Formula & Space group & Theory & Result \\
\hline
Ruddlesden–Popper Sr3Fe2O5F2 & - & PBE+U & conventional cell volume 334.1 Å³; number of formula units Z 2 \\
tetragonal KMo4O8 & #87 & r²SCAN+U+rVV10 & conventional cell volume 340.1 Å³; number of atoms in the cell 26 \\